Simulation summary

BaSrZr₂O₆ in P4/mmm / DFT-PBEsol / cell volume V 144.2 Å³ / number of atoms in the cell 10
PtTiGeSi in Pmn2₁ / DFT-PBEsol / unit cell volume 125.7 Å³ / number of formula units Z 2
Ba₂BiTaO₆ in P4/mmm / DFT-r2SCAN / unit cell volume 158.4 Å³ / number of formula units Z 1 / volume per atom 15.84 Å³
InAl₂N₃ in Amm2 / DFT-HSE06 / cell volume (24 atoms) 276.9 Å³ / volume per atom 11.54 Å³